r²SCAN+rVV10 predicts that TeO3 (R32) has a lightest principal electron mass of 0.33 m₀, an electron effective mass in the heaviest direction of 0.47 m₀, a splitting between the lowest and next conduction bands at the conduction band minimum of 1.23 eV, a smallest splitting between the lowest and next conduction bands near the conduction band minimum of 0.87 eV, an energy separation between the CBM and the opposite-spin conduction band edge of 0.00 eV and a smallest principal effective mass of holes of 6.09 m₀.